At the optB88-vdW level, Ta2RuN3 (P-6) shows a unit cell volume of 69.02 Å³ and a number of atoms in the cell of 6.